First-principles data

With TPSS, we obtain for CsAsTe2 (No. 160) a unit cell volume (hexagonal axes) of 434.9 Å³, a number of atoms in the cell of 12 and a volume per atom of 36.24 Å³.
Calculations on PdAlS2 (P21/m) with DFT-r2SCAN yield a unit cell volume (8 atoms) of 148.6 Å³.
With DFT-r2SCAN, we obtain for C40 vanadium disilicide (No. 180) a unit cell volume (Z = 3) of 112.4 Å³.
With DFT-PBEsol, we obtain for Ta2PtC2 (No. 139) a unit cell volume of 120.5 Å³, a number of formula units Z of 2 and a volume per atom of 12.05 Å³.
With DFT-r2SCAN, we obtain for In3Al2SbSe6 (C2/m) a unit cell volume of 603.1 Å³ and a number of atoms in the cell of 24.
With BLYP, we obtain for alpha-niobium dioxide (No. 88) a unit cell volume (96 atoms) of 1183 Å³ and a volume per atom of 12.32 Å³.
With rMS-RPBEl, we obtain for Sc2ZrN3 (No. 71) a unit cell volume (12 atoms) of 141.5 Å³.
Calculations on B2Al2AsSb3 (No. 42) with PET-OMat-S (machine-learned potential) yield a unit cell volume (32 atoms) of 723.8 Å³.
With HSE06+D3(BJ), we obtain for VPt2S5Se (No. 156) a unit cell volume of 159.5 Å³ and a number of formula units Z of 1.
With DFT-r2SCAN, we obtain for LiNi2Ga4 (P4/mmm) a unit cell volume (7 atoms) of 94.43 Å³.
With DFT-HSE06, we obtain for Nb3WCo2Si4 (C2) a unit cell volume of 271.1 Å³ and a number of formula units Z of 2.
Calculations on ScWSiGe (No. 26) with SevenNet-l3i5 (machine-learned potential) (remark: doubtful: it relaxed to a cell whose proportions differ from the given one's by over 8%) yield a unit cell volume (Z = 2) of 129.0 Å³.
With DFT-HSE06, we obtain for Hf4Pd5In (No. 123) a unit cell volume of 182.6 Å³ and a number of atoms in the cell of 10.
Calculations on LaNi3Cu2 (P6/mmm) with DFT-HSE06 yield a unit cell volume of 87.96 Å³ and a number of formula units Z of 1.
Calculations on RbAgAu2Se2 (No. 12) with DFT-r2SCAN yield a unit cell volume of 361.2 Å³ and a number of atoms in the cell of 12.
With optPBE-vdW, we obtain for VMnFeSn (F-43m) a unit cell volume (16 atoms) of 215.1 Å³.